| Compound | Symmetry | Method | Optical absorption per unit volume of a small spherical particle in water between 400 and 700 nm [μm²/μm³] | Optical absorption per unit volume of a small spherical particle in water between 700 and 1350 nm [μm²/μm³] |
|---|---|---|---|---|
| AlAu4Mg2Ca | R-3m | DFT-r2SCAN | 14 | 3.3 |